Computed values

Ta6W5Nb (Immm) (-0.5% biaxial strain in the (001) plane) was studied in DFT-r2SCAN, where its longest Nb–neighbour distance in the first coordination sphere equals 2.831 Å and its lattice strain Δd/d0 of the (001) planes equals 0.547 %. Within DFT-r2SCAN, NbV₃Ni₈ (Immm) (+1% biaxial strain in the (001) plane) is found to have a longest Nb–neighbour distance in the first coordination sphere of 2.624 Å and a lattice strain Δd/d0 of the (001) planes of -0.639 %.